Compound  Symmetry  System  Functional  Remark  γ$_{surf}$ [J/m²]
trigonal K$_2$IrF$_6$(10-10)  P-3m1  outermost layer KF, subsurface 2 F  DFT (r2SCAN)  -  0.24
InSn  P4/mmm  (101) surface  r2SCAN+rVV10  perhaps lowered by a distortion  0.47
rhombohedral SrAl$_2$O(BO$_3$)$_2$(01-18)  R-3c  outermost layer O, subsurface Al  DFT (r2SCAN)  -  0.81
ZnGeO3  C2/c  (001) surface  DFT (r2SCAN)  -  0.55
monoclinic NaAs(101)  P2$_1$/c  -  r2SCAN+rVV10  -  0.39
triclinic Sn(C$_2$H$_6$)(HF)$_2$F$_2$·2H$_2$O(100)  P1  -  r2SCAN+rVV10  perhaps lowered by a distortion  0.18
orthorhombic BaIn$_2$Ga(010)  Amm2  5.0 Å slab  r2SCAN+SOC  doubtful: it includes the strain energy of another functional's geometry  0.54
Pt4Au5  I4/mmm  (411) surface  r2SCAN+rVV10  -  1.72
RhTe3  P21/c  (001) surface  r2SCAN+rVV10  -  0.67
orthorhombic Cs$_2$CdSnTe$_4$(021)  Fddd  -  r2SCAN+rVV10  -  0.23
trigonal PdPtGe(11-20)  P3m1  4.1 Å slab  DFT (r2SCAN)  -  1.38
tetragonal RuRh$_8$(110)  I4/mmm  -  DFT (r2SCAN)  -  2.58